Crystal, Symmetry, Case, Theory, Remark, Result
"interfacial antimony impurity on silicon lattice sites, epitaxial NiSi₂(111) on Si(111), type B", -, 1.95×10¹⁴ per cm², HSE06, a nearly equal site gives another shift; a lone dopant may differ; an idealized interface; the same calculation in r2SCAN failed its lab check, n-type Schottky barrier ΦBn 0.51 eV; hole Schottky barrier height 0.64 eV
hafnium disulphide, "P6₃/mmc, No. 194", -, HSE06 + spin-orbit coupling, -, intrinsic S at T = 900 K (DOS scattering model) -368 μV/K
Cs2In2(Te4O10)(TeO3)2, P-1, -, optB88-vdW, -, E_f -1.4 eV per atom
SrRhGa₂, "Pnma, No. 62", -, r2SCAN, -, product of resistivity and electron mean free path along the least favourable axis 70.3 ×10⁻¹⁶ Ω m²
BaSr₈Au₄, "C2/m, No. 12", -, r2SCAN, -, minimum Sr–Au interatomic distance 3.11 Å; minimum Ba–Sr interatomic distance 4.52 Å
Bi2O3, Fdd2, -, r2SCAN, -, Bi-site Vzz -20.1 ×10²¹ V/m²; EFG asymmetry parameter η at the Bi site 0.24; Bi quadrupolar coupling constant CQ (absolute value) 206 MHz; highest nuclear quadrupole resonance frequency of bismuth 34.1 MHz
YScIn₂N₄, "C2/m, No. 12", "neutral Sc-on-In antisite defect (Sc_In) (site 2 of 2), 32-atom cell, from the pure elements", r2SCAN, -, defect formation energy -4.3 eV
caesium antimony bromide, "P3̄m1, No. 164", -, PBE+D3, -, E_f -1.2 eV per atom
Cs₂PaU₂S₆, "C2/m, No. 12", -, r²SCAN+rVV10, -, a-axis hole effective mass 9.2 m_0; mh* along b 9.3 m_0
Nb4P3N, R3m, -, r²SCAN+rVV10, -, D_calc 6.83 g cm⁻³; energy above the lowest-energy combination of other phases 136 meV atom⁻¹; energy of cohesion 6.38 eV per atom; DOS at EF 0.50 per eV per atom
Ta₂Ru₃IrAl₂, "P4mm, No. 99", -, PBEsol+DMFT, -, maximum dynamically screened moment of a d shell in the paramagnetic state 0.049 Bohr magnetons; largest instantaneous d-shell moment m_inst 1.450 Bohr magnetons
La₄Bi₂N₂Se, "C2/m, No. 12", -, r²SCAN+rVV10, -, product of resistivity and electron mean free path along the least favourable axis 299 ×10⁻¹⁶ Ω m²